Computed values

| crystal | symmetry | case | theory | volume [Å³/atom] |
|---|---|---|---|---|
| rhombohedral Y₂In₂S | R3̄m, No. 166 | +1% biaxial strain in the (0001) plane | r²SCAN | 26.9 |